Calculations on anti-CdI2-type Ag2O with r2SCAN meta-GGA yield a cell volume of 42.73 Å³ and a number of formula units Z of 1.

With DFT (PBEsol), we obtain for ordered Cd0.25Zn0.75O (P3m1) a unit-cell volume of 102.8 Å³ and a number of atoms in the cell of 8.

Calculations on GdRh2Cu2Ga8 (Fmmm) with PBE+U yield a unit-cell volume (52 atoms) of 840.8 Å³.

With DFT-LDA, we obtain for PtAgRhAl (Pmmm) a unit cell volume (Z = 1) of 57.43 Å³ and a volume per atom of 14.36 Å³.

With r2SCAN meta-GGA, we obtain for TiCoGe (P-62m) a unit-cell volume of 122.9 Å³ and a number of formula units Z of 3.

With PET-MAD-S 1.6 (machine-learned potential), we obtain for In2SiS (R-3m) a conventional cell volume (hexagonal axes, Z = 3) of 262.1 Å³.

Calculations on YNiPb2 (Cmcm) with DFT (PBEsol) yield a volume of the conventional unit cell of 376.0 Å³ and a number of formula units Z of 4.

With BEEF-vdW, we obtain for Cd4MgTe5 (I-4m2) a cell volume V of 735.5 Å³, a number of formula units Z of 2 and a volume per atom of 36.78 Å³.

With rVV10, we obtain for In3Ga5N7As (P3m1) a conventional cell volume of 238.6 Å³, a number of atoms in the cell of 16 and a volume per atom of 14.91 Å³.

With optB88-vdW, we obtain for CuAu5 (P4/mmm) a unit cell volume of 102.0 Å³ and a number of atoms in the cell of 6.

With PET-OMat-S (machine-learned potential), we obtain for Sr3BaSbBr5 (Imm2) a unit cell volume of 773.7 Å³, a number of atoms in the cell of 20 and a volume per atom of 38.69 Å³.

Calculations on AlPdMg5 (P4/mmm) with r2SCAN meta-GGA yield a unit cell volume (Z = 1) of 142.5 Å³.

Calculations on KSbO3 (R-3) with r²SCAN+rVV10 yield a unit-cell volume (hexagonal axes) of 455.1 Å³, a number of formula units Z of 6 and a volume per atom of 15.17 Å³.

With revTPSS, we obtain for Ru4GeSi3 (R3) a volume of the conventional unit cell (hexagonal axes) of 316.1 Å³, a number of formula units Z of 3 and a volume per atom of 13.17 Å³.

With r2SCAN meta-GGA, we obtain for BaSrF4 (I41/amd) a conventional cell volume (24 atoms) of 430.8 Å³ and a volume per atom of 17.95 Å³.

With GFN1-xTB (tight binding), we obtain for In5AlP6 (P3m1) a volume of the unit cell (Z = 1) of 308.2 Å³.

With DFT (PBE), we obtain for Sn2CuAu (Imm2) a conventional cell volume of 345.8 Å³ and a number of atoms in the cell of 16.

With MACE-MPA-0 (machine-learned potential), we obtain for Pt4MoNbSi6 (Pm) a cell volume V of 180.2 Å³ and a number of atoms in the cell of 12.

Calculations on PbPtU (P-62m) with r2SCAN meta-GGA yield a unit cell volume (9 atoms) of 213.6 Å³.

Calculations on ScAl(BO3)2 (P2/c) with r2SCAN meta-GGA yield a volume of the unit cell (20 atoms) of 179.4 Å³ and a volume per atom of 8.970 Å³.

With r²SCAN+rVV10, we obtain for Sn2Cs2O3 (Pnma) a cell volume V (Z = 4) of 732.8 Å³ and a volume per atom of 26.17 Å³.

Calculations on RuSeS (P213) with DFT (PBE) yield a unit cell volume of 197.6 Å³ and a number of atoms in the cell of 12.

With DFT-LDA, we obtain for SnSiC2 (P-4m2) a conventional cell volume of 50.71 Å³, a number of formula units Z of 1 and a volume per atom of 12.68 Å³.

Calculations on AlZr3C2 MAX phase with DFT (PBEsol) yield a cell volume (12 atoms) of 186.9 Å³.